DFT results

vanadium aluminum carbide MAX phase, (10-10) biaxial strain, ε = +2.25% by GGA-PBEsol -> density of electronic states g(E) within roughly 0.2 eV on either side of the Fermi level 0.588 states/eV per atom, strain energy 14.04 meV per atom, avg. in-plane stress (+ = tension) 8.377 GPa
Pt2As in C2/m by r2SCAN meta-GGA -> formation enthalpy -0.23 eV/atom
Rb2Mo2O5(C2O4)2·2H2O in P21/c by r²SCAN+U+rVV10 -> average Bader volume of Rb 24.9 Å^3, average Bader volume of Mo 9.2 Å^3, average Bader volume of H 1.7 Å^3, average Bader volume of C 5.4 Å^3, average Bader volume of O 16.9 Å^3
C10H8Cl4O6Pb in C2/c by r²SCAN+rVV10 -> principal component of the electric field gradient at the lead site 8.27 ×10²¹ V/m², EFG asymmetry (Pb) 0.19
AuZn (100)/SiB3 (100) by r²SCAN+rVV10 -> minimum interfacial distance 2.07 Å, dipole potential step across the interface -1.52 eV
interface between RuAl (110) and rock salt-structured LiCl (001) by r²SCAN+rVV10 with HSE06 band edges -> Schottky barrier to the conduction band 3.67 eV
CaLiAs in Pnma by r2SCAN meta-GGA -> √⟨u²⟩ per Cartesian component for Li at 0 K 0.088 Å, √⟨u²⟩ per Cartesian component for Ca at 0 K 0.053 Å, √⟨u²⟩ per Cartesian component for As at 0 K 0.043 Å
Cd3Ni3Mg2 in P4/mmm, spin-orbit: if heavy by r²SCAN with the coupling to phonons -> Sommerfeld constant from r2SCAN with any spin-orbit coupling correction included 10.67 mJ/(mol K²)
AuCu2GeSe4 in I-42m by r2SCAN meta-GGA -> ⟨q_Bader⟩(Cu) 0.46 e, ⟨q_Bader⟩(Au) 0.07 e, ⟨q_Bader⟩(Ge) 0.94 e, ⟨q_Bader⟩(Se) -0.48 e
B1 gallium(III) nitride, Be replacing Ga (BeGa), 1 out of 27 by PET-OMat-S (machine-learned potential) -> ΔE_sub -0.43 eV
film of ZrH on 3C-SiC (110) by r²SCAN with HSE06 band edges (remark: this method failed its lab check) -> Schottky barrier to the conduction band 0.66 eV, Schottky barrier to the valence band 1.56 eV
LaRh6Ge4 in P-6m2, (10-10) surface, ending in La over 2 Rh and, on the other side, ending in Rh over 2 Ge by r2SCAN meta-GGA -> mean specific surface energy 1.92 J m⁻², half the trace of the mean surface stress tensor (tensile positive) 2.2 N/m
Cs2Zn2O3 in C2/m by r2SCAN meta-GGA -> hull distance 21 meV per atom, E_coh per atom 3.31 eV/atom, crystallographic density D_x 5.66 g/cm3
Ag5Sb in C2/m by r2SCAN meta-GGA -> average Bader volume of Ag 17.9 Å^3, average Bader volume of Sb 22.5 Å^3
HgCdMgSe3 in Imm2 by r²SCAN0 -> computed minimum direct band gap 2.331 eV
HfBaSi3O9 in P-6c2, Nb replacing Hf (NbHf) by r²SCAN with HSE06 band edges -> charge-state transition level (-/0) referenced to the VBM 5.35 eV